Computed values

BEEF-vdW run on strontium digermanide in #164 finished: heat of formation = -0.49 eV/atom
PET-OMat-S (machine-learned potential) run on Fe4Rh in #87 finished: heat of formation = -0.02 eV/atom
r²SCAN run on Zr2RuPt3Si4 in #115 finished: heat of formation = -0.98 eV/atom
r2SCAN+U run on Cs2KTiF6 in #71 finished: heat of formation = -3.38 eV/atom
r2SCAN+U run on NaAg2NiF6 in P21/c finished: heat of formation = -1.92 eV/atom
r²SCAN run on La8Ru3Rh2 in C2/m finished: heat of formation = -0.42 eV/atom
rev-vdW-DF2 run on long-period superstructure epsilon-Cu3Sn finished: heat of formation = 0.00 eV/atom [observed: Cu3Sn (ε): formation enthalpy = -31 kJ/mol (298 K)]
PBEsol run on CaZn2SSe2 in I-4m2 finished: heat of formation = -0.99 eV/atom
PET-OMat-S (machine-learned potential) run on In4AlNSb4 in R3m finished: heat of formation = 0.18 eV/atom
r2SCAN+D4 run on BSe in R-3m finished: heat of formation = -0.23 eV/atom
MACE-MPA-0 (machine-learned potential) run on Sr3SiO in #74 finished: heat of formation = -1.38 eV/atom
r²SCAN run on Y2Zn3Si in #26 finished: heat of formation = -0.58 eV/atom
r2SCAN+rVV10 run on Na3Mg2UTe6 in #12 finished: heat of formation = -1.04 eV/atom
PBEsol run on CaCu2SiS4 in #121 finished: heat of formation = -0.89 eV/atom
rSCAN run on CoSi2 in Pnnm (remark: doubtful: it includes the strain energy of another functional's geometry) finished: heat of formation = -0.09 eV/atom [observed: CoSi2 (Fm-3m): formation enthalpy = -24.6 kcal/mol (298 K)]
MACE-MPA-0 (machine-learned potential) run on hafnium monosulfide in #186 finished: heat of formation = -1.04 eV/atom